Calculated properties

Calculations on SiN0.205 glass (density 2.543 g/cm³) with r²SCAN+rVV10 (remark: a learned potential made the glass; this method failed its lab check; its conductivities tend to be low) yield a Allen-Feldman thermal conductivity at 300 K of 0.787 W/(m K) and a thermal diffusivity at 300 K of 0.431 mm²/s.
With r²SCAN+rVV10, we obtain for amorphous Si15Ge6Se54Te25 (remark: a learned potential made the glass; this method failed its lab check; its conductivities tend to be low) a Allen-Feldman thermal conductivity at 300 K of 0.121 W/(m K) and a thermal diffusivity at 300 K of 0.103 mm²/s.
Calculations on Si35.8Al4.9O20.2N39.2 glass with r²SCAN+rVV10 (remark: a learned potential made the glass; this method failed its lab check; its conductivities tend to be low) yield a Allen-Feldman thermal conductivity at 300 K of 1.31 W/(m K) and a thermal diffusivity at 300 K of 0.632 mm²/s.
Calculations on amorphous C63H22Si9N6 at 2.760 g/cm³ with r²SCAN+rVV10 (remark: a learned potential made the glass; the glass is under strong stress; this method failed its lab check; its conductivities tend to be low) yield a Allen-Feldman thermal conductivity at 300 K of 1.44 W/(m K) and a thermal diffusivity at 300 K of 0.691 mm²/s.
Calculations on amorphous Zn49In35Ga16 oxide with r²SCAN+rVV10 (remark: a learned potential made the glass; this method failed its lab check; its conductivities tend to be low) yield a Allen-Feldman thermal conductivity at 300 K of 0.796 W/(m K) and a thermal diffusivity at 300 K of 0.302 mm²/s.
Calculations on germanium-antimony-selenium glass (28 at.% Ge, 39 at.% Sb and 33 at.% Se) with r²SCAN+rVV10 (remark: a learned potential made the glass; this method failed its lab check; its conductivities tend to be low) yield a Allen-Feldman thermal conductivity at 300 K of 0.176 W/(m K) and a thermal diffusivity at 300 K of 0.127 mm²/s.
With r²SCAN+rVV10, we obtain for amorphous Hf74Ti26 oxide (remark: a learned potential made the glass; this method failed its lab check; its conductivities tend to be low) a Allen-Feldman thermal conductivity at 300 K of 0.875 W/(m K) and a thermal diffusivity at 300 K of 0.337 mm²/s.
Calculations on germanium-arsenic-selenium glass (13 at.% Ge, 38 at.% As and 49 at.% Se) with r²SCAN+rVV10 (remark: a learned potential made the glass; this method failed its lab check; its conductivities tend to be low) yield a Allen-Feldman thermal conductivity at 300 K of 0.154 W/(m K) and a thermal diffusivity at 300 K of 0.113 mm²/s.